PdIn2 [Fddd] was studied in DFT-r2SCAN, where its imaginary dielectric function ε_2 (interband only) at 3 eV equals 12 and its imaginary dielectric function ε_2 (interband only) at 5 eV equals 5.4.
ZrTa2Mo [P4/mmm] was studied in DFT-PBEsol, where its density of states within about 0.2 eV of the Fermi energy equals 1.212 states/eV per atom, its average v_F equals 4.036 10⁵ m/s, its arithmetic mean of the Voigt and Reuss shear moduli equals 42.89 GPa, its polycrystalline Young's modulus (Hill) equals 118.7 GPa, its elastic modulus C11 equals 285.4 GPa and its elastic modulus C12 equals 128.9 GPa.
A H_{i} center in Ba2CaAl2P4 [C2/m] (optimal growth conditions for forming the defect) was studied in r2SCAN+rVV10 with HSE06 band edges, where its formation energy E_f of the defect with charge +1 for a Fermi level at the top of the valence band equals 0.40 eV and its formation energy E_f of the defect with charge -1 for a Fermi level at the top of the valence band equals 2.09 eV.
Within DFT-r2SCAN, Li3DyEr2S6 [C2/m] is found to have a ΔE_f of -2.13 eV atom⁻¹.
amorphous Ti0.9Y0.1O1.95 on SiGe3 was studied in r2SCAN with hybrid band edges (remark: a learned potential made the glass; this method failed its lab check), where its valence band offset (hole barrier) equals 2.958 eV.
The (110) face of NbW3Mo2 [Imma] (slab thickness = 6.1 Å) was studied in DFT-PBEsol, where its E_surf equals 3.76 J/m2.
Within r2SCAN+rVV10 with HSE06 band edges, P21/c La2Si2O7(011) on P21/c TaON(100) is found to have a valence band step from TaON to La2Si2O7 of 0.27 eV and a conduction band step from TaON to La2Si2O7 of 4.14 eV.
CsScCl3 [P63/mmc] was studied in r2SCAN+rVV10, where its mean net atomic charge of Cs from Bader analysis equals 0.88 e, its mean net atomic charge of Sc from Bader analysis equals 1.54 e and its mean net atomic charge of Cl from Bader analysis equals -0.81 e.
Within DFT-r2SCAN, Ba3Mg4Pd4 [Immm] is found to have an imaginary dielectric function ε_2 (interband only) at 3 eV of 9.8 and an imaginary dielectric function ε_2 (interband only) at 5 eV of 2.7.
BaPu(BO3)2 [R-3] was studied in DFT-r2SCAN, where its conduction-band effective mass parallel to the ab plane equals 2.6 m0.
NaPuCl5 [C2/c] was studied in r2SCAN+U, where its energy above the convex hull equals 15 meV atom⁻¹ and its calculated density equals 3.72 g/cm³.
a Co3Nb gate electrode on a-SiO2 was studied in r2SCAN with HSE06 band edges (remark: a learned potential made the glass; doubtful), where its p-SBH equals 5.11 eV.
Nd3ReO7 [Cmcm] was studied in r2SCAN shifted to the HSE06 gap, where its n (E ∥ a, λ = 589 nm) equals 1.80, its real part of the refractive index for E ∥ b at 589 nm equals 2.03 and its n (E ∥ c, λ = 589 nm) equals 2.47.
AgCu2SbS4 [I-42m] was studied in GW (G₀W₀@HSE06), where its VBM quasiparticle weight Z equals 0.73 and its quasiparticle weight at the conduction band minimum equals 0.77.
Within DFT-r2SCAN, CuGaGe [F-43m] is found to have a d_NN(Cu–Ga) of 2.51 Å and a d_NN(Cu–Ge) of 2.51 Å.
The (001) face of NiPt3B2 [C2/m] (top layer PtB, then Ni) was studied in DFT-r2SCAN, where its scalar surface stress ½ Tr f (positive if tensile) equals 1.7 N/m.